Crystal; Space group; System; Method; Result
monoclinic Si4Ti3Zr2; P21/c; -; r2SCAN; "mean atoms-in-molecules (AIM) basin volume for Zr 14.8 Å3; mean atoms-in-molecules (AIM) basin volume for Ti 10.7 Å3; mean atoms-in-molecules (AIM) basin volume for Si 21.1 Å3"
Hf2Zr4Ga3N3; P1; -; GAM; "DOS within ~0.4 eV of EF 0.367 states/eV per atom; ΔE_mix vs. R3m Hf2GaN and R3m Zr2GaN -0.988 meV per atom"
Zn2Sn3O8; C2/m; electrons; HSE06+SOC; "Seebeck coefficient at 600 K and a carrier concentration of 1e+18 cm⁻³ -411 μV/K; Seebeck coefficient at 600 K and a carrier concentration of 1e+19 cm⁻³ -220 μV/K; Seebeck coefficient at 600 K and a carrier concentration of 1e+20 cm⁻³ -74 μV/K"
monoclinic Ca3Ir2Sr2; C2/m; -; PET-OMat-S (machine-learned potential); formation enthalpy -0.2 eV/atom